Computed values

ZrSiO4 (space group I4_1/amd), aluminum incorporated on the silicon sublattice neighboring lanthanum incorporated on the zirconium sublattice by DFT-r2SCAN → metastable acceptor ionization energy (-1/0) 0.11 eV